Simulation summary

Q: What does r²SCAN give for TiO(IO3)2 (space group Cmc2_1)?
A: The NLO coefficient d_powder is 9.50 pm/V, the max. d_SHG (all polarizations parallel) is 21.0 pm/V and the Miller's rule coefficient Δ is 0.207 pm/V.

Task: estimate the r²SCAN result for copper aluminum ditelluride (space group Pm).
Answer: NLO coefficient d_powder 19.5 pm/V, max. d_SHG (all polarizations parallel) 35.8 pm/V and Miller's rule coefficient Δ 0.066 pm/V

Q: What does r²SCAN give for Zn4BeS5 (space group I-4m2)?
A: The NLO coefficient d_powder is 6.48 pm/V, the max. d_SHG (all polarizations parallel) is 8.86 pm/V and the Miller's rule coefficient Δ is 0.079 pm/V.

Q: What does r²SCAN give for ordered In0.5Al0.5N (space group I-42d)?
A: The NLO coefficient d_powder is 1.20 pm/V, the max. d_SHG (all polarizations parallel) is 1.64 pm/V and the Miller's rule coefficient Δ is 0.012 pm/V.

Task: estimate the r²SCAN result for Zn3InGaO6 (space group R3m).
Answer: NLO coefficient d_powder 1.45 pm/V, max. d_SHG (all polarizations parallel) 3.49 pm/V and Miller's rule coefficient Δ 0.048 pm/V

Q: What does r²SCAN give for KBPO4F (space group Cc)?
A: The NLO coefficient d_powder is 0.47 pm/V, the max. d_SHG (all polarizations parallel) is 0.70 pm/V and the Miller's rule coefficient Δ is 0.243 pm/V.

Q: What does r²SCAN give for beta-calcium borohydride (space group P4_2/m)?
A: The NLO coefficient d_powder is 0.00 pm/V and the max. d_SHG (all polarizations parallel) is 0.00 pm/V.

Task: estimate the r²SCAN result for potassium diselenide (space group P-62m).
Answer: NLO coefficient d_powder 0.06 pm/V, max. d_SHG (all polarizations parallel) 0.09 pm/V and Miller's rule coefficient Δ 0.004 pm/V